Calculated properties

| Crystal | Space group | System | Functional | Remark | Result |
|---|---|---|---|---|---|
| nevskite (BiSe) | - | neutral vacancy on the Bi sublattice, 2d site at (1/3, 2/3, 0.28), Bi-rich limit | r2SCAN+rVV10 | - | defect formation enthalpy ΔHf 1.1 eV |
| AlInMgTe4 | I-4, #82 | - | HSE06 | - | computed band gap 2.2 eV |
| NS4Sc5 | I4/mmm, #139 | - | r2SCAN | - | plasma frequency ωp 4.70 eV; root-mean-square Fermi velocity 6.00 ×10⁵ m/s; bulk resistivity × electron mean free path 13.8 ×10⁻¹⁶ Ω m²; minimum plasma frequency 2.80 eV; largest intraband plasma frequency 5.41 eV; ρλ along the most favorable axis 10.7 ×10⁻¹⁶ Ω m² |
| VPt6Zn | P4/mmm | - | r2SCAN | - | net magnetic moment μ 0.0 Bohr magnetons per atom |
| InMg2N4P | Pmn2_1, #31 | vacancy on the In sublattice | HSE06 | further charges may be stable | (-/3+) level relative to the valence band maximum 0.93 eV; (-/3+) level's depth below the conduction band minimum 2.28 eV; (2-/-) level relative to the valence band maximum 1.54 eV; (2-/-) level's depth below the conduction band minimum 1.68 eV; (3-/2-) level relative to the valence band maximum 2.17 eV; (3-/2-) level's depth below the conduction band minimum 1.04 eV |
| Ca5In2P6 | Pbam | - | r2SCAN | - | phonon free energy at 50 K 35 meV/atom; phonon free energy at 100 K 33 meV/atom; phonon free energy at 200 K 16 meV/atom; phonon free energy at 298 K -10 meV/atom; phonon free energy at 600 K -134 meV/atom; phonon free energy at 1000 K -357 meV/atom |
| SrGe2Br5Cl | Cm | - | SCAN+rVV10 | - | hole effective mass (harmonic mean over directions) 1.662 m0 |
| IrNbTa6 | Cmmm, #65 | - | r2SCAN | - | volume 17 Å³/atom |